First-principles data

SmTlS$_{2}$ (R$\bar{3}$m) / DD-RSH-CAM (remark: 4f levels left out) / calculated excess of the least direct gap over the band gap by DD-RSH-CAM: 0.89 eV
CsAg (Fm-3m) / DD-RSH-CAM with spin-orbit coupling / calculated excess of the least direct gap over the band gap by DD-RSH-CAM: 0.00 eV
GaScO$_{3}$ (Pna2$_{1}$) / DD-RSH-CAM with spin-orbit coupling / calculated excess of the least direct gap over the band gap by DD-RSH-CAM: 0.00 eV
bismuth oxide (I$\bar{4}$3d) / DD-RSH-CAM with spin-orbit coupling / calculated excess of the least direct gap over the band gap by DD-RSH-CAM: 0.00 eV
stannite Cu2ZnSiTe4 (I-42m) / DD-RSH-CAM with spin-orbit coupling / calculated excess of the least direct gap over the band gap by DD-RSH-CAM: 0.10 eV
Cd$_{3}$Te$_{2}$Se (Cc) / DD-RSH-CAM with spin-orbit coupling / calculated excess of the least direct gap over the band gap by DD-RSH-CAM: 0.00 eV
TiMgN$_{2}$ (R$\bar{3}$m) / DD-RSH-CAM / calculated excess of the least direct gap over the band gap by DD-RSH-CAM: 1.39 eV
Ba$_{3}$Si$_{4}$P$_{6}$ (P2$_{1}$/m) / DD-RSH-CAM with spin-orbit coupling / calculated excess of the least direct gap over the band gap by DD-RSH-CAM: 0.00 eV
AlF3 (C2/m) / DD-RSH-CAM / calculated excess of the least direct gap over the band gap by DD-RSH-CAM: 0.03 eV
HfAgCsSe$_{2}$S (Pnma) / DD-RSH-CAM with spin-orbit coupling / calculated excess of the least direct gap over the band gap by DD-RSH-CAM: 0.01 eV